We ran DFT (r2SCAN) on monoclinic Nb₂O₅ (C2) and found that its strongest infrared line is 409 cm-1, its strongest infrared line's intensity is 2908 km/mol, its total infrared intensity is 9555 km/mol and its highest polar longitudinal frequency is 834 cm-1. When hexagonal Y₂Rh₃Sb (P6₃/mmc) is calculated with DFT (r2SCAN), the formation energy is -0.91 eV per atom. We ran r2SCAN+rVV10 on amorphous 75HfO₂·13SiO₂·12GeO₂ (remark: a learned potential made the glass) and found that its density is 7.77 g/cm³. We ran DFT (r2SCAN) on triclinic K₂ZnCr₄O₁₄·2H₂O (P1̄) and found that its nearest neighbours (O–H) is 0.98 Å, its nearest neighbours (Cr–O) is 1.59 Å, its nearest neighbours (Zn–O) is 2.05 Å and its nearest neighbours (K–O) is 2.76 Å. We ran hybrid DFT (HSE06) on rhombohedral Na₆Ca₃P₄S₁₆ (R3m) and found that its theoretical least direct gap is 3.45 eV and its theoretical band gap with spin-orbit coupling is 3.44 eV. We ran HSE06 + SOC on AlAs/In0.0625Al0.625Ga0.3125As on GaAs(110) and found that its electron barrier from the first layer into the second is 0.163 eV, its hole barrier from the first layer into the second is -0.262 eV, its theoretical first layer's gap is 1.969 eV and its theoretical second layer's gap is 1.870 eV. We ran DFT (r2SCAN) on tetragonal SrCo₂Ga₂B (P4/mmm) and found that its states at the Fermi level per eV per atom of its element (Sr 4d) is 0.18, its states at the Fermi level per eV per atom of its element (Co 3d) is 0.53, its states at the Fermi level per eV per atom of its element (Ga 4s) is 0.017, its states at the Fermi level per eV per atom of its element (Ga 4p) is 0.22 and its states at the Fermi level per eV per atom of its element (B 2p) is 0.15. When Sr-site Eu (Eu_Sr) in a-Sr₂₀Ti₂₀O₆₀ is calculated with hybrid DFT (HSE06) (remark: this method failed its lab check; a learned potential made the glass), the standard deviation over sites of the transition level above valence band (+1/0) is 0.14 eV. When Fm-3m CaF2(110) on I-42d AgAlTe2(101) is calculated with r2SCAN+rVV10 with HSE06 band edges, the valence offset (film less substrate) is -3.95 eV and the conduction offset (film less substrate) is 3.58 eV. We ran rVV10 on S-site Cl (Cl_S) (site 2 of 3) in trigonal Hf₃Sn₂S₃Se₇ (P3m1) (1-in-9 replacement) (remark: doubtful) and found that its net spin moment of the cell is 0.422 μB and its largest spin moment on one atom is 0.072 μB. When V₂O₅(001) (P2₁/m) covered by KN₃(100) (I4/mcm) is calculated with r2SCAN+rVV10 with HSE06 band edges, the valence offset (film less substrate) is 1.93 eV and the conduction offset (film less substrate) is 4.62 eV. We ran DFT (r2SCAN) on trigonal Hf₂Ti₂C (P3̄m1) and found that its lowest optical phonon at the zone centre (negative if imaginary) is 83.31 cm⁻¹. When monoclinic CaYAgTe₃ (P2₁/m) is calculated with r2SCAN+rVV10 shifted to the HSE06 gap, the refractive index at long wavelengths is 2.88, the electronic permittivity is 8.32, the refractive index at 589 nm is 3.35, the birefringence at long wavelengths is 0.060, the birefringence at 589 nm is 0.190 and the onset of direct absorption at 1 per μm is 1.88 eV. We ran evGW0@r2SCAN on monoclinic Mg₂PbZnTe₄ (Pm) and found that its theoretical smallest direct gap is 2.279 eV and its median energy of the optical transitions is 5.147 eV. We ran r2SCAN+rVV10 on BiCu3SnS4 (P1) and found that its theoretical band gap is 0.00 eV. We ran DFT (r2SCAN) on a neutral Se antisite on the S site (Se_S) in tetragonal Pb₂SSe (P4/mmm) (32-atom cell, μi = μi(pure element)) and found that its formation energy is -0.06 eV. We ran r2SCAN + SOC on tetragonal BaLaCo₄P₄ (P4/mmm) and found that its magnetic anisotropy constant is -0.76 MJ/m³ and its magnetic anisotropy energy is -0.20 meV per magnetic atom. When monoclinic Ag₃MgCl₈ (C2/m) is calculated with r2SCAN+rVV10, the mean Bader basin volume (Ag) is 16.9 Å³, the mean Bader basin volume (Mg) is 5.5 Å³ and the mean Bader basin volume (Cl) is 27.9 Å³. We ran DFT (r2SCAN) on monoclinic Mg₈Pt₂Cu (C2/m) and found that its interband ε2 (3 eV) is 5.5 and its interband ε2 (5 eV) is 2.6. When trigonal CaMn₂As₂ (P3̄m1) is calculated with DFT (r2SCAN), the electrons per atom (filled shells, Mn 3d) is 5.5, the band centre from the valence band top (filled shells, Mn 3d) is -3.61 eV, the electrons per atom (filled shells, As 4s) is 1.7, the band centre from the valence band top (filled shells, As 4s) is -11.28 eV, the electrons per atom (filled shells, As 4p) is 4.6 and the band centre from the valence band top (filled shells, As 4p) is -3.12 eV. We ran DFT-PBEsol on a (112̄0)-oriented surface of rhombohedral CoPdNi₅ (R3m) (6.3 Å slab) and found that its work function is 4.66 eV. We ran r2SCAN+rVV10 on BL CrTe₂ and found that its normal stiffness is 88.4 GPa/nm, its shear stiffness is 22.0 GPa/nm and its gap between the layers' outermost nuclei is 3.00 Å. When Pd2CuSn (P4/mmm) is calculated with DFT-PBEsol, the formation energy is -0.40 eV per atom. When the (010) surface of Zr2Ta3Si4 (P21/c) (6.8 Å film) is calculated with DFT-PBEsol, the density of states within about 0.2 eV of the Fermi level is 0.706 states/eV per atom.